Simulation summary

At the DFT-r2SCAN level, Y3Mg3IrCu2 (P-62m, no. 189) shows a CIELAB lightness L* of 81, an a* of 0.00, a colour coordinate b* of 15 and a CIELAB chroma of 15.
At the DFT-r2SCAN level, Ni4Zn (I4/m, no. 87) shows a CIELAB lightness L* of 85, an a* of -1, a colour coordinate b* of 4 and a CIELAB chroma of 4.
According to DFT-r2SCAN, ZrCuAl2 (R-3m, no. 166) has a CIELAB lightness L* of 78, an a* of 0.00, a colour coordinate b* of 0.00 and a CIELAB chroma of 0.00.
At the DFT-r2SCAN level, MgIrPtZn (F-43m, no. 216) shows a CIELAB lightness L* of 82, an a* of 0.00, a colour coordinate b* of 3 and a CIELAB chroma of 3.
At the DFT-r2SCAN level, Mg5CuAu4 (P4/mmm, no. 123) shows a CIELAB lightness L* of 95, an a* of -1, a colour coordinate b* of 0.00 and a CIELAB chroma of 1.
According to DFT-r2SCAN, YRh4B (P6/mmm, no. 191) has a CIELAB lightness L* of 82, an a* of 2, a colour coordinate b* of -2 and a CIELAB chroma of 3.
At the DFT-r2SCAN level, NiCu3 (Cmmm, no. 65) shows a CIELAB lightness L* of 85, an a* of 1, a colour coordinate b* of 4 and a CIELAB chroma of 4.
At the DFT-r2SCAN level, CaPtZnSi2 (I-4m2, no. 119) shows a CIELAB lightness L* of 69, an a* of -2, a colour coordinate b* of -7 and a CIELAB chroma of 7.